Y2GeO7C (space group P-1), CB electrons
functional: r2SCAN + SOC
(PF/τ)_max (300 K): 3.5 ×10¹⁰ W/(m K² s)
(PF/τ)_max (600 K): 9.1 ×10¹⁰ W/(m K² s)
(PF/τ)_max (900 K): 15 ×10¹⁰ W/(m K² s)

ferroelectric caesium dihydrogen phosphate, CB electrons
functional: r2SCAN + SOC
(PF/τ)_max (300 K): 2.9 ×10¹⁰ W/(m K² s)
(PF/τ)_max (600 K): 8.0 ×10¹⁰ W/(m K² s)
(PF/τ)_max (900 K): 14 ×10¹⁰ W/(m K² s)

phosphoryl nitride (space group Cc), CB electrons
functional: r2SCAN + SOC
(PF/τ)_max (300 K): 4.6 ×10¹⁰ W/(m K² s)
(PF/τ)_max (600 K): 14 ×10¹⁰ W/(m K² s)
(PF/τ)_max (900 K): 29 ×10¹⁰ W/(m K² s)

dicesium cerium hexachloride (space group P-3m1), CB electrons
functional: HSE06 + SOC
remark: The electrons are so heavy that they may hop rather than move in bands, which the calculation assumes
(PF/τ)_max (300 K): 1.3 ×10¹⁰ W/(m K² s)
(PF/τ)_max (600 K): 0.71 ×10¹⁰ W/(m K² s)
(PF/τ)_max (900 K): 0.50 ×10¹⁰ W/(m K² s)

TlSbP2S6 (space group P2_1), CB electrons
functional: HSE06 + SOC
(PF/τ)_max (300 K): 6.8 ×10¹⁰ W/(m K² s)
(PF/τ)_max (600 K): 15 ×10¹⁰ W/(m K² s)
(PF/τ)_max (900 K): 18 ×10¹⁰ W/(m K² s)

AgLa3O6 (space group P2/m), CB electrons
functional: HSE06 + SOC
(PF/τ)_max (300 K): 8.6 ×10¹⁰ W/(m K² s)
(PF/τ)_max (600 K): 18 ×10¹⁰ W/(m K² s)
(PF/τ)_max (900 K): 25 ×10¹⁰ W/(m K² s)

KSb2 (space group C2/m), hole-type charge carriers
functional: r2SCAN + SOC
remark: The undoped crystal's own electrons and holes change the coefficient by 10 μV/K or more up to 10¹⁹ per cm³ at 600 K and up to 10²⁰ at 900 K, and the second set's often at heavier doping and lower temperature too. Those values, of which some even have their sign reversed, hang on the gap, and on giving electrons and holes the same relaxation time. r2SCAN usually makes a gap too narrow. HSE06 gives these bands a gap of 0.64 eV
(PF/τ)_max (300 K): 22 ×10¹⁰ W/(m K² s)
(PF/τ)_max (600 K): 38 ×10¹⁰ W/(m K² s)
(PF/τ)_max (900 K): 47 ×10¹⁰ W/(m K² s)

BeCdSe2 (space group I-42d), hole-type charge carriers
functional: r2SCAN + SOC
(PF/τ)_max (300 K): 7.9 ×10¹⁰ W/(m K² s)
(PF/τ)_max (600 K): 26 ×10¹⁰ W/(m K² s)
(PF/τ)_max (900 K): 44 ×10¹⁰ W/(m K² s)